Simulation summary

With r²SCAN, we obtain for Hg2SnSiP4 in I-4 (calculated at 300 K) a lattice thermal conductivity (a) of 2.2 W/(m K), a lattice thermal conductivity (b) of 2.2 W/(m K) and a lattice thermal conductivity (c) of 1.7 W/(m K).

Calculations on Ca2AlRuO6 in P4/mmm with r²SCAN yield a mean Bader basin volume (Ca) of 11.8 Å³, a mean Bader basin volume (Al) of 3.1 Å³, a mean Bader basin volume (Ru) of 9.0 Å³ and a mean Bader basin volume (O) of 12.2 Å³.

With r²SCAN, we obtain for LaAc2GaN3 in P21 a volume of 20.0 Å³/atom.

Calculations on SrReTeO6 in P312 with LDA+U yield a theoretical band gap of 0.00 eV.

With r2SCAN + SOC, we obtain for valence-band holes in Ba2InO3F in P4/nmm a highest power factor over relaxation time (300 K) of 8.2 ×10¹⁰ W/(m K² s), a highest power factor over relaxation time (600 K) of 15 ×10¹⁰ W/(m K² s) and a highest power factor over relaxation time (900 K) of 22 ×10¹⁰ W/(m K² s).

Calculations on C8H22Br2Si3 in C2/c with r2SCAN+rVV10 yield a nearest neighbours (C–H) of 1.09 Å, a nearest neighbours (Si–C) of 1.87 Å and a nearest neighbours (C–Br) of 1.98 Å.

With r2SCAN+rVV10, we obtain for a (10-116)-oriented surface of Cd4TeSe3 in R3m (outermost layer Cd4TeSe3, subsurface Cd4TeSe3) a mean surface energy of 0.43 J/m² and a mean tensile surface stress averaged over directions of 0.3 N/m.

Calculations on Cs2Na12Te7 in P-6 with r2SCAN+rVV10 yield a formation energy of -1.14 eV/atom.

As measured, TmMnO3 (P63cm) has an ordered moment of 3.8 μB (hexagonal, for Mn, 4.2 K). Calculations on hexagonal thulium manganite in P63cm with HSE06 (remark: 4f moments left out) yield a sizes of the largest moments within atomic spheres (Mn) of 3.26 μB.

With r2SCAN+rVV10, we obtain for CmAs in Fm-3m a log moment slope with log volume of 0.01 and a hydrostatic bulk modulus of 76.7 GPa.

Calculations on Pb3Mn5V2O16 in P-3m1 with r2SCAN + SOC yield a spin magnetisation of 0.68 T.

With r²SCAN, we obtain for CaSc2Ru in P4/mmm a mean Bader charge (Sc) of 0.89 e and a mean Bader charge (Ru) of -2.46 e.

With r2SCAN0, we obtain for inverse spinel nickel ferrite in Imma (remark: in the model cell's axes, which needn't be the real crystal's) an elastic constant C11 of 350 GPa, an elastic constant C12 of 135 GPa, an elastic constant C13 of 163 GPa, an elastic constant C33 of 297 GPa, an elastic constant C44 of 96.2 GPa and an elastic constant C66 of 66.6 GPa.

With r²SCAN, we obtain for lead hafnate in P21/c a shear modulus of 35 GPa and a Young's modulus of 85 GPa.

Calculations on Li5AsSe4Br2 in Amm2 with r²SCAN yield a theoretical Kane energy of the transition across the least direct gap of 0.00 eV.

Calculations on AgInTe2O8 in C2/m (biaxial ε_∥ = +1.5%, (001) plane) with r²SCAN yield a volume of 16.2 Å³/atom.

Calculations on cotunnite-type strontium hydride in Pnma (calculated at 300 K) with r²SCAN yield a lattice thermal conductivity of 8.8 W/(m K), an isotopically pure lattice thermal conductivity of 8.9 W/(m K), a lattice thermal conductivity in 100 nm grains of 6.2 W/(m K), a lattice thermal diffusivity of 5.6 mm²/s, an isochoric heat capacity of 1.55 MJ/(m³ K) and a heat capacity weighted anharmonic linewidth percent of frequency of 2.9.

Calculations on orthorhombic GeS(100) covered by tetragonal CoPt(101) with r2SCAN+rVV10 with HSE06 band edges (remark: this method failed a lab check: a barrier's change between two metals on one substrate) yield an electron barrier of 0.784 eV and a hole barrier of 0.905 eV.

Calculations on A15 V3Sb in Pm-3n with r²SCAN yield a reflectance (450 nm) of 61 %, a reflectance (550 nm) of 61 %, a reflectance (633 nm) of 64 % and a reflectance (650 nm) of 64 %.

Calculations on Ca_Al in Ca3AlN3 in P21/c (at the allowed chemical potentials that minimize its formation energy) with r2SCAN with HSE06 band edges (remark: further charges may be stable) yield a formation energy with Fermi level at valence band top (charge +1) of 3.00 eV, a formation energy with Fermi level at valence band top (charge 0) of 2.93 eV and a formation energy with Fermi level at valence band top (charge -1) of 3.72 eV.

Calculations on Fe2CrO5 in C2/c with r2SCAN+U shifted to the HSE06 gap yield a theoretical onset above band gap of 0.11 eV, an onset of direct absorption at 10 per μm of 2.23 eV, a direct absorption at 589 nm of 1.7 per μm and an efficiency of an ideal solar cell 0.5 μm thick by direct absorption of 19.2 %.

Calculations on Sr2CaAlO4F in Ima2 with HSEsol yield a formation energy of -3.27 eV/atom.

With rVV10, we obtain for a freestanding sheet of Cu2TiTe3 in P21/m (thickness of 2 layers) a cleavage energy of 0.43 J/m2.

With r2SCAN+rVV10, we obtain for ZrInBi in P4/nmm an interband ε2 (3 eV) of 18 and an interband ε2 (5 eV) of 8.2.